DFT results

KHg2 in Imma by r2SCAN meta-GGA → unit cell volume (Z = 4) 380.9 Å³
SrPbCl6 in R-3m by rVV10 → unit cell volume (hexagonal axes) 814.8 Å³, number of atoms in the cell 24
Ba3InO in Pm-3m by r2SCAN meta-GGA → unit cell volume (Z = 1) 166.2 Å³
In4GaP2Sb3 in R3m by r2SCAN+rVV10 → unit cell volume (hexagonal axes, 30 atoms) 888.1 Å³
scandium tellurate in P321 by r2SCAN meta-GGA → unit cell volume (27 atoms) 319.7 Å³
Al4SbAs3 in P3m1 by RPBE+D3 → unit cell volume 198.0 Å³, number of formula units Z 1, volume per atom 24.75 Å³
In2Al2N3As in Cmm2 by DFT-LDA → unit cell volume 240.5 Å³, number of atoms in the cell 16
TaTiVN3 in P-6 by SevenNet-0 (machine-learned potential) → unit cell volume 64.59 Å³, number of atoms in the cell 6
K3MoN3 in Cmcm by SCAN → unit cell volume (28 atoms) 547.4 Å³
NbW3Se5Te3 in P3m1 by r2SCAN+rVV10 → unit cell volume 273.7 Å³, number of formula units Z 1
Co5Ni2 in C2/m by DFT (PBEsol) → unit cell volume (14 atoms) 145.2 Å³
La2AsSe in Pmmn by PET-OMAD-S (machine-learned potential) → unit cell volume (8 atoms) 225.7 Å³